| formula | space group | system | theory | median mean free path Λ of thermal energy carriers [nm] | median velocity of the phonons responsible for heat conduction [km/s] | median τ$_{ph}$ (heat carriers) [ps] |
|---|---|---|---|---|---|---|
| Cs6K3GaSb4 | P63/mmc | at 300 K | r2SCAN+rVV10 | 16 | 1.4 | 9.6 |
| KSrVO$_4$ | P2$_1$2$_1$2$_1$ | calculated at 300 K | DFT (r2SCAN) | 8.4 | 2.7 | 3.1 |
| BaAl$_4$As$_2$O$_{12}$ | I4/m | calculated at 600 K | DFT (r2SCAN) | 17 | 3.5 | 5.7 |
| Al2CrS4 | I-4 | at 300 K | DFT (r2SCAN) | 62 | 2.8 | 19 |
| LiLa(CO$_3$)$_2$ | C2/c | calculated at 300 K | DFT (r2SCAN) | 19 | 2.9 | 5.4 |
| BaSrMgAsP | Cmc2$_1$ | calculated at 300 K | r2SCAN+rVV10 | 39 | 2.2 | 16 |
| La$_5$B$_4$N$_9$ | Pbcm | calculated at 300 K | DFT (r2SCAN) | 26 | 2.8 | 7.1 |
| PbBi$_4$Te$_7$ | P$\bar{3}$m1 | calculated at 300 K | r2SCAN+rVV10 | 20 | 1.1 | 17 |
| Mg$_2$TaMoO$_6$ | R3 | calculated at 600 K | r2SCAN+U | 30 | 3.5 | 6.3 |
| ZnGaON | Pmc2$_1$ | calculated at 300 K | DFT (r2SCAN) | 220 | 3.1 | 64 |
| AgMnIn$_4$S$_8$ | R3m | calculated at 600 K | DFT (r2SCAN) | 27 | 2.3 | 9.5 |
| o-TbMnO$_3$ | - | calculated at 600 K | r2SCAN+U | 15 | 2.8 | 4.2 |
| BaCaFeN$_2$ | C2/m | calculated at 300 K | DFT (r2SCAN) | 61 | 2.3 | 23 |
| LaYGa2O6 | Pmc21 | at 600 K | DFT (r2SCAN) | 17 | 3.3 | 4.5 |
| Sr3InRhO6 | R-3c | at 300 K | DFT (r2SCAN) | 29 | 3.0 | 8.1 |
| BaMo2TeO9 | P21 | at 300 K | DFT (r2SCAN) | 7.4 | 1.9 | 3.5 |